Simulation summary

When Al on Ga's site next to interstitial Ga in β-Ga2O3 (C2/m) is calculated with DFT-HSE06, the binding energy (positive if they attract) (Fermi level at the host's own trapped hole's level) is 0.11 eV, the binding energy (positive if they attract) (Fermi level at mid-gap) is 0.11 eV, the binding energy (positive if they attract) (Fermi level at the conduction band's bottom) is -0.02 eV and the binding energy (positive if they attract) (between neutral defects) is -0.02 eV.